Calculated properties

formula; space group; case; theory; remark; result
Ag4 In1; I4/m; -; DFT (r2SCAN); -; "imaginary part of the interband dielectric function at 0.5 eV 68; imaginary part of the interband dielectric function at 0.75 eV 39; imaginary part of the interband dielectric function at 1 eV 14; imaginary part of the interband dielectric function at 1.25 eV 7.0; imaginary part of the interband dielectric function at 1.5 eV 4.7; imaginary part of the interband dielectric function at 2 eV 6.4"
Y2CuAuO4; P-6m2; -; DFT (r2SCAN); -; "powder SHG coefficient 0.80 pm/V; maximum SHG coefficient d for parallel pump and harmonic polarizations 1.16 pm/V; Miller's rule coefficient Δ 0.014 pm/V"
Cl1 H3 Li4 O3; P2_1/m; -; r²SCAN shifted to the HSE06 gap; -; "long-wavelength limit of the optical refractive index n_∞ 1.49; high-frequency dielectric constant 2.23; index of refraction at 589 nm 1.50; long-wavelength birefringence 0.010; optical birefringence at 589 nm 0.010; Abbe number (ν_d) 59"
Ni1 Ru1 Zr4; I422; -; DFT (r2SCAN); -; "imaginary part of the interband dielectric function at 3 eV 16; imaginary part of the interband dielectric function at 5 eV 8.6"
Ca1 O3 Sr2; P-3m1; Fe_Ca; r²SCAN with HSE06 band edges; -; "triple donor level (+3/+2) below E_c 4.60 eV; double donor level (+2/+1) below E_c 3.98 eV; donor level (+1/0) above E_v 2.61 eV; donor level (+1/0) below E_c 2.26 eV"
α-PbO; -; V_O; r²SCAN+rVV10 with HSE06 band edges; further charges may be stable; full width at half maximum of the emission band at 300 K for hole capture at charge 0 0.41 eV
Au1 H2 Li1; R-3m; -3% uniaxial strain along [11-20]; PBEsol0; -; mean atomic volume 10.1 Å^3/atom
Fe1 Mn2 N1 Zn1; P4/mmm; -; DFT (r2SCAN); -; "zinc electric field gradient (V_zz) -0.68 ×10²¹ V/m²; η_Q(Zn) 0.49; Zn quadrupolar coupling constant C_Q (absolute value) 2.01 MHz; frequency of the uppermost Zn NQR line 0.578 MHz; nitrogen electric field gradient (V_zz) 1.09 ×10²¹ V/m²; η_Q(N) 0.52"